DFT results

Calculations on BaBr₄ in P1̄ with r²SCAN+rVV10 yield an electric field gradient V_zz at Ba of 5.51 ×10²¹ V/m², an EFG asymmetry (Ba) of 0.57, a Ba quadrupolar coupling constant C_Q (absolute value) of 31.4 MHz and a highest ν_NQR(Ba) of 16.5 MHz.